Simulation summary

crystal; space group; functional; result
HfTi2Se6; P-31m; r2SCAN+rVV10; "interband ε_2 at 0.5 eV 2.1; interband ε_2 at 0.75 eV 11; interband ε_2 at 1 eV 12; interband ε_2 at 1.25 eV 12; interband ε_2 at 1.5 eV 19; interband ε_2 at 2 eV 14"
monoclinic intermetallic CuAg5; Cm; r2SCAN; "interband ε_2 at 3 eV 3.0; interband ε_2 at 5 eV 3.6"
BaMg3Pd; Pm-3m; r2SCAN; "interband ε_2 at 0.5 eV 23; interband ε_2 at 0.75 eV 18; interband ε_2 at 1 eV 9.8; interband ε_2 at 1.25 eV 11; interband ε_2 at 1.5 eV 10; interband ε_2 at 2 eV 13"
NbRhGe; Pnma; r2SCAN; "interband ε_2 at 0.5 eV 57; interband ε_2 at 0.75 eV 47; interband ε_2 at 1 eV 38; interband ε_2 at 1.25 eV 40; interband ε_2 at 1.5 eV 37; interband ε_2 at 2 eV 29"